First-principles data

compound & space group & theory & result \\
\hline
Sr$_{3}$P$_{2}$F & C2/c & r2SCAN+rVV10 & fluorine electric field gradient (V$_{zz}$) 1.89 ×10²¹ V/m²; EFG asymmetry (F) 0.60 \\
Zn2TiO4 & C2/m & r2SCAN & zinc electric field gradient (V$_{zz}$) -6.54 ×10²¹ V/m²; EFG asymmetry (Zn) 0.85; magnitude of C$_{Q}$(Zn) 19.3 MHz; highest Zn NQR frequency 5.23 MHz; titanium electric field gradient (V$_{zz}$) 3.86 ×10²¹ V/m²; EFG asymmetry (Ti) 0.45 \\
ordered ScHf$_{0.5}$Ti$_{0.5}$N$_{2}$ & P2/m & r2SCAN & hafnium electric field gradient (V$_{zz}$) -0.82 ×10²¹ V/m²; EFG asymmetry (Hf) 0.33; magnitude of C$_{Q}$(Hf) 66.7 MHz; highest Hf NQR frequency 14.1 MHz; titanium electric field gradient (V$_{zz}$) -0.47 ×10²¹ V/m²; EFG asymmetry (Ti) 0.75 \\
Mg$_{2}$Ir$_{5}$SiB$_{2}$ & P4/mbm & r2SCAN & boron electric field gradient (V$_{zz}$) 0.17 ×10²¹ V/m² \\
YRuPd$_{2}$B & P4/mmm & r2SCAN & yttrium electric field gradient (V$_{zz}$) 4.06 ×10²¹ V/m²; EFG asymmetry (Y) 0.00; ruthenium electric field gradient (V$_{zz}$) -4.79 ×10²¹ V/m²; EFG asymmetry (Ru) 0.00; magnitude of C$_{Q}$(Ru) 53.3 MHz; highest Ru NQR frequency 16.0 MHz \\
Np$_{3}$As$_{4}$ & I-43d & r2SCAN & arsenic electric field gradient (V$_{zz}$) -2.82 ×10²¹ V/m²; EFG asymmetry (As) 0.61; magnitude of C$_{Q}$(As) 21.2 MHz; highest As NQR frequency 11.2 MHz \\
Ni$_{3}$ZnN & Pm-3m & r2SCAN & nickel electric field gradient (V$_{zz}$) 3.66 ×10²¹ V/m²; EFG asymmetry (Ni) 0.00; magnitude of C$_{Q}$(Ni) 14.3 MHz; highest Ni NQR frequency 7.17 MHz; zinc electric field gradient (V$_{zz}$) 0.00 ×10²¹ V/m²; nitrogen electric field gradient (V$_{zz}$) 0.00 ×10²¹ V/m² \\
Cs$_{3}$AmSb$_{2}$O$_{6}$ & P-3m1 & r2SCAN & antimony electric field gradient (V$_{zz}$) -28.5 ×10²¹ V/m²; EFG asymmetry (Sb) 0.00; magnitude of C$_{Q}$(Sb) 374 MHz; highest Sb NQR frequency 112 MHz; oxygen electric field gradient (V$_{zz}$) 8.33 ×10²¹ V/m²; EFG asymmetry (O) 0.02 \\
Mg$_{3}$Cu$_{8}$Sn & R3m & r2SCAN & tin electric field gradient (V$_{zz}$) 0.84 ×10²¹ V/m²; EFG asymmetry (Sn) 0.00 \\
BaLaPd2Zn2 & P-3m1 & r2SCAN & zinc electric field gradient (V$_{zz}$) 7.42 ×10²¹ V/m²; EFG asymmetry (Zn) 0.00; magnitude of C$_{Q}$(Zn) 21.9 MHz; highest Zn NQR frequency 6.56 MHz \\
K$_{2}$TlInCl$_{6}$ & R3 & r2SCAN+rVV10 & thallium electric field gradient (V$_{zz}$) 3.35 ×10²¹ V/m²; EFG asymmetry (Tl) 0.00; indium electric field gradient (V$_{zz}$) 0.36 ×10²¹ V/m²; EFG asymmetry (In) 0.00; magnitude of C$_{Q}$(In) 6.80 MHz; highest In NQR frequency 1.13 MHz \\
IrI2Br & C2/m & r2SCAN+rVV10 & iodine electric field gradient (V$_{zz}$) -71.0 ×10²¹ V/m²; EFG asymmetry (I) 0.32; magnitude of C$_{Q}$(I) 1181 MHz; highest I NQR frequency 347 MHz; bromine electric field gradient (V$_{zz}$) -42.0 ×10²¹ V/m²; EFG asymmetry (Br) 0.37 \\
Ta$_{3}$TeCl$_{7}$ & P-3m1 & r2SCAN+rVV10 & tantalum electric field gradient (V$_{zz}$) -15.9 ×10²¹ V/m²; EFG asymmetry (Ta) 0.32; magnitude of C$_{Q}$(Ta) 1216 MHz; highest Ta NQR frequency 258 MHz; tellurium electric field gradient (V$_{zz}$) 5.24 ×10²¹ V/m²; EFG asymmetry (Te) 0.00 \\
C$_{7}$H$_{8}$N$_{2}$O$_{3}$S & P-1 & r2SCAN+rVV10 & sulfur electric field gradient (V$_{zz}$) -18.0 ×10²¹ V/m²; EFG asymmetry (S) 0.97; magnitude of C$_{Q}$(S) 30.3 MHz; highest S NQR frequency 17.4 MHz \\
Ag$_{6}$MgMo$_{10}$O$_{33}$ & P1 & r2SCAN+U & magnesium electric field gradient (V$_{zz}$) -2.77 ×10²¹ V/m²; EFG asymmetry (Mg) 0.72; magnitude of C$_{Q}$(Mg) 13.3 MHz; highest Mg NQR frequency 3.69 MHz \\
Cs$_{2}$CuScBr$_{6}$ & Fm-3m & r2SCAN+rVV10 & cesium electric field gradient (V$_{zz}$) 0.00 ×10²¹ V/m²; copper electric field gradient (V$_{zz}$) 0.00 ×10²¹ V/m²; scandium electric field gradient (V$_{zz}$) 0.00 ×10²¹ V/m²; bromine electric field gradient (V$_{zz}$) 19.4 ×10²¹ V/m²; EFG asymmetry (Br) 0.00; magnitude of C$_{Q}$(Br) 145 MHz \\